Computed values

orthorhombic La2TiO5 by self-consistent phonons (a learned potential corrected by r²SCAN, on DFT's structure as the potential relaxed it when warm) => lowest temperature of dynamical stability from SCPH with an r2SCAN-corrected MLIP 0.0 K, degree of anharmonicity σ at 300 K from SCPH with a machine-learned potential corrected to r2SCAN, neglecting zero-point vibrations 0.23, SCPH static frequency of the lowest cell-doubling phonon at 300 K with an r2SCAN-corrected MLIP 41 1/cm, static frequency of the lowest Γ-point optical phonon at 300 K from SCPH with an r2SCAN-corrected potential 52 1/cm, lowest static phonon frequency in the supercell at 300 K (SCPH, r2SCAN-corrected potential) 41 1/cm, SCPH phonon entropy Sph(300 K) from an ML potential with an r²SCAN correction 175.2 J/(mol K)
a-Se56Sb20As13S11 by r²SCAN+rVV10 (remark: a learned potential made the glass) => S_vib at T = 300 K 5.10 k_B per atom, ZPE 25.3 meV atom⁻¹